Calculated properties

Within r²SCAN+rVV10, Br2ErI (C2/m) is found to have an electron mass (at 3° from [101]) of 0.62 m_e, an electron mass (along b) of 0.63 m_e and an electron mass (at 4° from [10−1]) of 2.1 m_e.

Within r²SCAN+rVV10, C24H24N2O12 (P-1) is found to have an electron mass (at 2° from [1−10]) of 32 m_e.

O13P3V3Zn (P21/m) was studied in r²SCAN+U, where its electron mass (along a) equals 39 m_e and its electron mass (along b) equals 50 m_e.

Within r²SCAN+rVV10, thallium bismuth selenide (R-3m) is found to have an electron mass (in the ab plane) of 0.14 m_e and an electron mass (along c) of 0.16 m_e.

CuF8Na6 (I4/mmm) was studied in r2SCAN, where its electron mass (in the ab plane) equals 12 m_e.

BrCl3CoCu (P1) was studied in r²SCAN+U+rVV10, where its electron mass (at 16° from [011]) equals 3.8 m_e, its electron mass (at 15° from the normal to the bc plane) equals 8.2 m_e and its electron mass (at 15° from c) equals 8.4 m_e.

FrO3Pd2 (R-3m) was studied in r2SCAN, where its electron mass (in the ab plane) equals 6.7 m_e and its electron mass (along c) equals 9.6 m_e.

Within r²SCAN+rVV10, Co(IO3)2·4H2O (P21/c) is found to have an electron mass (at 4° from the normal to the ab plane) of 49 m_e.

Cl8Li2MoPb (P-1) was studied in r²SCAN+U+rVV10, where its electron mass (at 5° from the normal to the bc plane) equals 2.4 m_e and its electron mass (at 3° from b) equals 8.3 m_e.

F6Hg3O2Pu (Cmmm) was studied in r²SCAN+rVV10, where its electron mass (along c) equals 5.0 m_e, its electron mass (along b) equals 24 m_e and its electron mass (along a) equals 35 m_e.

Within r²SCAN+U, rutile VO2 (P42/mnm) is found to have an electron mass (in the ab plane) of 0.79 m_e and an electron mass (along c) of 1.3 m_e.

H6MgO16S4 (P21/c) was studied in r²SCAN+rVV10, where its electron mass (along b) equals 0.54 m_e, its electron mass (at 11° from [10−1]) equals 0.55 m_e and its electron mass (at 13° from [101]) equals 0.57 m_e.